formula & space group & theory & V$_{zz}$(Mn) [×10²¹ V/m²] & EFG asymmetry parameter η at the Mn site & Mn quadrupolar coupling constant C$_{Q}$ (absolute value) [MHz] & frequency of the uppermost Mn NQR line [MHz] & V$_{zz}$(Hf) [×10²¹ V/m²] & EFG asymmetry parameter η at the Hf site \\
\hline
Mn$_{2}$HfTaO$_{8}$ & Cmmm & r²SCAN+U & 4.46 & 0.70 & 35.6 & 9.88 & -13.6 & 0.81 \\